Calculated properties

At the r²SCAN level, Ba3SnO4 (Pmn21) shows an E above hull of 74 meV/atom, a cohesive energy (E_coh) of 5.05 eV per atom, a ρ of 6.10 g/cm^3 and a formation energy with SOC of -2.452 eV per atom.

At the r²SCAN+rVV10 level, BaPuO2(TeO3)2 (C2/m) shows an E above hull of 109 meV/atom, a cohesive energy (E_coh) of 4.92 eV per atom, a ρ of 6.34 g/cm^3 and a formation energy with SOC of -2.136 eV per atom.